Q: What does MACE-MPA-0 (machine-learned potential) give for BaMg2Pt (Cmcm)?
A: The ΔE_f is -0.59 eV per atom.

Task: estimate the DFT-PBEsol result for GaAl4N2As3 (I-4m2).
Answer: ΔE_f -0.49 eV per atom

Task: estimate the AM05 result for costibite CoSbS (Pmn2_1) (remark: doubtful: it includes the strain energy of another functional's geometry).
Answer: ΔE_f -0.39 eV per atom

Q: What does DFT (LDA) give for In2PBi (I-42d) (remark: doubtful: it includes the strain energy of another functional's geometry)?
A: The ΔE_f is -0.05 eV per atom.

Task: estimate the DFT (LDA) result for ScCuIn (P63/mmc) (remark: doubtful: it includes the strain energy of another functional's geometry).
Answer: ΔE_f -0.39 eV per atom

Task: estimate the rMS-RPBEl result for InGa3PNAs2 (Pm) (2:2 superlattice) (remark: doubtful: it includes the strain energy of another functional's geometry).
Answer: ΔE_f -0.10 eV per atom

Task: estimate the DFT (r2SCAN) result for Ta2Ir2AlSb (I-42d).
Answer: ΔE_f -0.72 eV per atom

Task: estimate the r2SCAN+rVV10 result for BaZnSnS4 (Fdd2).
Answer: ΔE_f -1.25 eV per atom

Q: What does PBEsol+D3(BJ) give for BaSiTe3 (C2/m) (remark: doubtful: it includes the strain energy of another functional's geometry)?
A: The ΔE_f is -0.64 eV per atom.

Task: estimate the DFT (r2SCAN) result for CaSc4O6 (C2/m).
Answer: ΔE_f -3.39 eV per atom

Q: What does DFT (r2SCAN) give for Ti2Cr3Si (P6_3/mmc)?
A: The ΔE_f is -0.22 eV per atom.

Task: estimate the DFT (r2SCAN) result for GeV4Se8 (Imm2).
Answer: ΔE_f -0.84 eV per atom

Q: What does r2SCAN+rVV10 give for C4H9N3O2 (P2_1/c)?
A: The ΔE_f is -0.42 eV per atom.

Task: estimate the DFT-PBEsol result for SiBi3O7 (C222_1).
Answer: ΔE_f -1.57 eV per atom

Q: What does r2SCAN+rVV10 give for C24H20N6O2 (P-1)?
A: The ΔE_f is -0.05 eV per atom.

Task: estimate the DFT (r2SCAN) result for Pt4Ag (R-3m).
Answer: ΔE_f -0.01 eV per atom

Task: estimate the rev-vdW-DF2 result for tetradymite-type Sb2Te2Se (R-3m).
Answer: ΔE_f -0.18 eV per atom

Q: What does DFT (r2SCAN) give for Pd4AgZn5 (P4/mmm)?
A: The ΔE_f is -0.48 eV per atom.

Task: estimate the r2SCAN+rVV10 result for Rb2GeAs2Se6 (P-3).
Answer: ΔE_f -0.59 eV per atom

Q: What does DFT-PBEsol give for VCo3 (I4/mmm)?
A: The ΔE_f is -0.15 eV per atom.

Task: estimate the r2SCAN+rVV10 result for Tl2TcBr6 (Fm-3m).
Answer: ΔE_f -0.81 eV per atom

Task: estimate the r2SCAN+U result for Cu8W3MoTc4O24 (R-3).
Answer: ΔE_f -1.47 eV per atom

Q: What does DFT (r2SCAN) give for HfOSe (P2_13)?
A: The ΔE_f is -2.61 eV per atom.

Q: What does MS-B86bl give for YScF6 (Fm-3m)?
A: The ΔE_f is -3.94 eV per atom.